1. Nb3Ru4Cu [I4/mmm]: SevenNet-0 (machine-learned potential) unit cell volume (16 atoms) 246.8 Å³
2. LaSrSiO3N [Pnma, orthorhombic]: SCAN unit cell volume 377.7 Å³, number of atoms in the cell 28, volume per atom 13.49 Å³
3. Ba2MnRuO6 [I4/mmm]: r2SCAN+U unit cell volume (20 atoms) 259.6 Å³, volume per atom 12.98 Å³
4. GaScLi2Te4 [I-4, tetragonal]: r2SCAN+D3(BJ)-ATM unit cell volume (16 atoms) 503.1 Å³, volume per atom 31.44 Å³